DFT results

CaPd(CO3)2 in R-3 (at 300 K) was studied in r²SCAN, where its lattice thermal conductivity along the a axis within a single 100 nm grain equals 4.3 W/(m K), its κL ∥ b (within one 100 nm grain) equals 4.3 W/(m K) and its grain-interior phonon thermal conductivity parallel to c at 100 nm grain size equals 3.4 W/(m K).

Within r²SCAN+rVV10, orthorhombic BaCaMgSb2 in Cmc21, #36 (300 K) is found to have a lattice thermal conductivity along the a axis within a single 100 nm grain of 2.0 W/(m K), a κL ∥ b (within one 100 nm grain) of 1.4 W/(m K) and a grain-interior phonon thermal conductivity parallel to c at 100 nm grain size of 1.2 W/(m K).

rhombohedral Zn2InSbO6 in R3, #146 (600 K) was studied in r²SCAN, where its lattice thermal conductivity along the a axis within a single 100 nm grain equals 2.3 W/(m K), its κL ∥ b (within one 100 nm grain) equals 2.3 W/(m K) and its grain-interior phonon thermal conductivity parallel to c at 100 nm grain size equals 2.2 W/(m K).

hexagonal LaMg2ZnP3 in P63/mmc, #194 (300 K) was studied in r²SCAN, where its lattice thermal conductivity along the a axis within a single 100 nm grain equals 6.6 W/(m K), its κL ∥ b (within one 100 nm grain) equals 6.6 W/(m K) and its grain-interior phonon thermal conductivity parallel to c at 100 nm grain size equals 1.6 W/(m K).

monoclinic Rb2Gd4Cu4S9 in C2/m, #12 (300 K) was studied in r²SCAN, where its lattice thermal conductivity along the a axis within a single 100 nm grain equals 0.70 W/(m K), its κL ∥ b (within one 100 nm grain) equals 1.1 W/(m K) and its grain-interior phonon thermal conductivity parallel to c at 100 nm grain size equals 0.68 W/(m K).

tetragonal LiSiBO4 in I-4, #82 (600 K) was studied in r²SCAN, where its lattice thermal conductivity along the a axis within a single 100 nm grain equals 9.4 W/(m K), its κL ∥ b (within one 100 nm grain) equals 9.4 W/(m K) and its grain-interior phonon thermal conductivity parallel to c at 100 nm grain size equals 8.7 W/(m K).

orthorhombic LuCuS2 in Pnma, #62 (300 K) was studied in r²SCAN, where its lattice thermal conductivity along the a axis within a single 100 nm grain equals 1.1 W/(m K), its κL ∥ b (within one 100 nm grain) equals 1.8 W/(m K) and its grain-interior phonon thermal conductivity parallel to c at 100 nm grain size equals 1.2 W/(m K).

rhombohedral Sr3BiRhO6 in R-3c, #167 (300 K) was studied in r²SCAN, where its lattice thermal conductivity along the a axis within a single 100 nm grain equals 2.1 W/(m K), its κL ∥ b (within one 100 nm grain) equals 2.1 W/(m K) and its grain-interior phonon thermal conductivity parallel to c at 100 nm grain size equals 3.2 W/(m K).

orthorhombic BaAl2Se4 in Cccm, #66 (300 K) was studied in r²SCAN+rVV10, where its lattice thermal conductivity along the a axis within a single 100 nm grain equals 3.1 W/(m K), its κL ∥ b (within one 100 nm grain) equals 1.4 W/(m K) and its grain-interior phonon thermal conductivity parallel to c at 100 nm grain size equals 1.1 W/(m K).

Within r²SCAN, tetragonal SrMn2AsP in I4mm, #107 (300 K) is found to have a lattice thermal conductivity along the a axis within a single 100 nm grain of 3.6 W/(m K), a κL ∥ b (within one 100 nm grain) of 3.6 W/(m K) and a grain-interior phonon thermal conductivity parallel to c at 100 nm grain size of 1.3 W/(m K).

Within r²SCAN, HfTi2Pd4Sb4 in I-42m (at 600 K) is found to have a lattice thermal conductivity along the a axis within a single 100 nm grain of 2.5 W/(m K), a κL ∥ b (within one 100 nm grain) of 2.5 W/(m K) and a grain-interior phonon thermal conductivity parallel to c at 100 nm grain size of 2.4 W/(m K).

tetragonal Nb2Co2AlBi in I-42d, #122 (300 K) was studied in r²SCAN, where its lattice thermal conductivity along the a axis within a single 100 nm grain equals 7.2 W/(m K), its κL ∥ b (within one 100 nm grain) equals 7.2 W/(m K) and its grain-interior phonon thermal conductivity parallel to c at 100 nm grain size equals 4.7 W/(m K).